First-principles data

r2SCAN run on Sr4Cr3O10 (I4/mmm), +1.6% biaxial strain in the (001) plane (remark: not the ground state) finished: cell parameter a = 3.899 Å, unit cell dimension c = 27.20 Å, density = 5.355 g/cm³, average nearest-neighbor distance = 2.065 Å, minimum first-shell distance around O = 1.833 Å, longest O bond length in the first coordination shell = 1.950 Å
r2SCAN run on ScNbO₄ (I4₁/a, no. 88) finished: electron DOS effective mass = 8.2 m_0, effective density of states in the conduction band at 300 K = 5.9e+20 cm⁻³, energy offset of the second conduction band from the first = 0.00 eV, effective hole mass = 2.5 m_0, hole density-of-states effective mass = 4.4 m_0, Nv at 300 K = 2.3e+20 cm⁻³
HSE06 run on ordered Cd₀.₂₅Zn₀.₇₅Se (Pmn2₁, no. 31) finished: volume per atom = 25 Å3/atom
PBEsol run on chalcopyrite AgGaS₂ (I4̄2d, no. 122) finished: enthalpy of formation = -0.5 eV per atom [lab value: formation enthalpy = -302.8 kJ/mol (298 K, EMF)]